First-principles data

Crystal  Symmetry  Theory  Result
cubic Ti<sub>6</sub>PdPt  Pm-3  MACE-MPA-0 (machine-learned potential)  unit cell volume 128.1 Å³; number of atoms in the cell 8
tetragonal SrTaIr  P4/nmm  DFT-HSE06  cell volume 155.5 Å³; number of formula units Z 2
CaPb4(PO4)3(OH)  P63  DFT-r2SCAN  unit cell volume (Z = 2) 609.0 Å³; volume per atom 13.84 Å³
Ag2Te  Cmce  DFT-r2SCAN  volume of the unit cell (12 atoms) 286.5 Å³